Calculated properties

formula & space group & theory & result \\
\hline
Li3PS4 & I-42m, no. 121 & RPBE+D3 & unit cell volume 306.9 Å³; number of formula units Z 2; volume per atom 19.18 Å³ \\
Cs2BaO4 & I-42d, no. 122 & r²SCAN & cell volume V (Z = 4) 647.6 Å³ \\